{"formula": "Yb2CoRuO6", "sg": "P-1", "xc": "r2SCAN+U", "magnetisation μ0M [T]": 0.10, "spin polarization at the Fermi level [%]": -100}